1. HfTiAs [I4/mmm], 1 + 1 superlattice: PBEsol+DMFT electronic specific heat coefficient 8.196 mJ/(mol K²)